{"compound": "Ca2RuAgN", "space_group": "P4/mmm", "method": "r²SCAN", "mean Bader atomic volume of calcium [Å^3]": 13.5, "mean Bader atomic volume of ruthenium [Å^3]": 24.9, "mean Bader atomic volume of silver [Å^3]": 31.1, "mean Bader atomic volume of nitrogen [Å^3]": 12.9}
{"compound": "La12Ga9Ge11", "space_group": "Amm2", "method": "r²SCAN", "mean Bader atomic volume of lanthanum [Å^3]": 23.7, "mean Bader atomic volume of gallium [Å^3]": 22.7, "mean Bader atomic volume of germanium [Å^3]": 25.9}
{"compound": "V6WGe", "space_group": "Amm2, no. 38", "method": "r²SCAN", "mean Bader atomic volume of vanadium [Å^3]": 11.8, "mean Bader atomic volume of tungsten [Å^3]": 19.9, "mean Bader atomic volume of germanium [Å^3]": 18.1}
{"compound": "CuTeF6", "space_group": "P-1, no. 2", "method": "r2SCAN+U", "mean Bader atomic volume of copper [Å^3]": 8.8, "mean Bader atomic volume of tellurium [Å^3]": 13.0, "mean Bader atomic volume of fluorine [Å^3]": 15.2}
{"compound": "C28H8F10S4", "space_group": "P-1, no. 2", "method": "r2SCAN+rVV10", "mean Bader atomic volume of carbon [Å^3]": 9.5, "mean Bader atomic volume of hydrogen [Å^3]": 6.1, "mean Bader atomic volume of sulfur [Å^3]": 24.2, "mean Bader atomic volume of fluorine [Å^3]": 15.1}
{"compound": "K3Na3NiF8", "space_group": "R-3m, no. 166", "method": "r2SCAN+U", "mean Bader atomic volume of potassium [Å^3]": 18.3, "mean Bader atomic volume of sodium [Å^3]": 8.4, "mean Bader atomic volume of nickel [Å^3]": 9.0, "mean Bader atomic volume of fluorine [Å^3]": 16.3}
{"compound": "Li2NpSnSe4", "space_group": "P2/m, no. 10", "method": "r²SCAN", "mean Bader atomic volume of lithium [Å^3]": 4.3, "mean Bader atomic volume of neptunium [Å^3]": 20.5, "mean Bader atomic volume of tin [Å^3]": 22.4, "mean Bader atomic volume of selenium [Å^3]": 35.5}
{"compound": "Pt2CdGe", "space_group": "Pmmn, no. 59", "method": "r²SCAN", "mean Bader atomic volume of platinum [Å^3]": 21.1, "mean Bader atomic volume of cadmium [Å^3]": 18.2, "mean Bader atomic volume of germanium [Å^3]": 13.0}
{"compound": "Ca6PdAg5", "space_group": "Cmmm", "method": "r²SCAN", "mean Bader atomic volume of calcium [Å^3]": 14.8, "mean Bader atomic volume of palladium [Å^3]": 34.7, "mean Bader atomic volume of silver [Å^3]": 33.8}
{"compound": "NdScO3", "space_group": "Pnma, no. 62", "method": "r²SCAN", "mean Bader atomic volume of neodymium [Å^3]": 16.3, "mean Bader atomic volume of scandium [Å^3]": 8.1, "mean Bader atomic volume of oxygen [Å^3]": 13.5}
{"compound": "Sr2SbI", "space_group": "R-3m, no. 166", "method": "r2SCAN+rVV10", "mean Bader atomic volume of strontium [Å^3]": 21.9, "mean Bader atomic volume of antimony [Å^3]": 57.5, "mean Bader atomic volume of iodine [Å^3]": 55.9}
{"compound": "layered perovskite Na2La2Ti3O10", "method": "r²SCAN", "mean Bader atomic volume of sodium [Å^3]": 9.2, "mean Bader atomic volume of lanthanum [Å^3]": 17.3, "mean Bader atomic volume of titanium [Å^3]": 6.8, "mean Bader atomic volume of oxygen [Å^3]": 13.8}
{"compound": "MnRuBe4", "space_group": "F-43m, no. 216", "method": "r²SCAN", "mean Bader atomic volume of manganese [Å^3]": 11.1, "mean Bader atomic volume of ruthenium [Å^3]": 23.2, "mean Bader atomic volume of beryllium [Å^3]": 2.6}
{"compound": "AuSb3", "space_group": "Cmmm, no. 65", "method": "r2SCAN+rVV10", "mean Bader atomic volume of gold [Å^3]": 24.3, "mean Bader atomic volume of antimony [Å^3]": 25.8}
{"compound": "Sc3Ru3SiAs2", "space_group": "P-62m, no. 189", "method": "r²SCAN", "mean Bader atomic volume of scandium [Å^3]": 10.2, "mean Bader atomic volume of ruthenium [Å^3]": 19.2, "mean Bader atomic volume of silicon [Å^3]": 12.0, "mean Bader atomic volume of arsenic [Å^3]": 21.2}
{"compound": "Na2PbNpBr8", "space_group": "P2/m, no. 10", "method": "r2SCAN+U", "mean Bader atomic volume of sodium [Å^3]": 10.2, "mean Bader atomic volume of lead [Å^3]": 26.1, "mean Bader atomic volume of neptunium [Å^3]": 19.7, "mean Bader atomic volume of bromine [Å^3]": 42.7}